orthorhombic Ba2Au3Sn [Pmm2] by r2SCAN -> imaginary part of the interband dielectric function at 0.5 eV 26, imaginary part of the interband dielectric function at 0.75 eV 26, imaginary part of the interband dielectric function at 1 eV 30, imaginary part of the interband dielectric function at 1.25 eV 22, imaginary part of the interband dielectric function at 1.5 eV 16, imaginary part of the interband dielectric function at 2 eV 11
tetragonal AgGaAl [I4mm] by r2SCAN -> imaginary part of the interband dielectric function at 3 eV 10, imaginary part of the interband dielectric function at 5 eV 2.2